DFT results

HfRhP (P21/m) was studied in r2SCAN, where its density of states at the Fermi level with spin-orbit coupling equals 0.25 per eV per atom and its atomization energy per atom with SOC equals 6.19 eV atom⁻¹. ordered CuSn$_{0.5}$Si$_{0.5}$Te$_2$ (Fmm2) was studied in r²SCAN+rVV10, where its density of states at the Fermi level with spin-orbit coupling equals 0.01 per eV per atom. Ba$_8$Pd$_5$Pt (I$\bar{4}$) was studied in r2SCAN, where its density of states at the Fermi level with spin-orbit coupling equals 0.43 per eV per atom. Within r²SCAN+rVV10, K2AgU3Se8 (Cm) is found to have a density of states at the Fermi level with spin-orbit coupling of 0.05 per eV per atom. Ba$_2$MnPt$_4$Sn$_3$ (P$\bar{4}$m2) was studied in r2SCAN, where its density of states at the Fermi level with spin-orbit coupling equals 0.48 per eV per atom. AgLaSn (P6$_3$mc) was studied in r2SCAN, where its density of states at the Fermi level with spin-orbit coupling equals 0.08 per eV per atom. Within r2SCAN, Bi$_2$Pd$_8$Sn (C2/m) is found to have a density of states at the Fermi level with spin-orbit coupling of 0.40 per eV per atom. Within r2SCAN, Nb$_6$Sn$_6$Tb (P6/mmm) is found to have a density of states at the Fermi level with spin-orbit coupling of 0.17 per eV per atom. Within r2SCAN, Au$_4$SbSn$_3$ (I4/mmm) is found to have a density of states at the Fermi level with spin-orbit coupling of 0.46 per eV per atom. W3NiRh4 (I4/mmm) was studied in r2SCAN, where its density of states at the Fermi level with spin-orbit coupling equals 0.64 per eV per atom and its atomization energy per atom with SOC equals 6.19 eV atom⁻¹. Within r2SCAN, Au$_4$Rb$_{10}$Se (R$\bar{3}$m) is found to have a density of states at the Fermi level with spin-orbit coupling of 0.64 per eV per atom. Within r2SCAN, CoMo$_5$Ta$_6$ (Immm) is found to have a density of states at the Fermi level with spin-orbit coupling of 0.56 per eV per atom.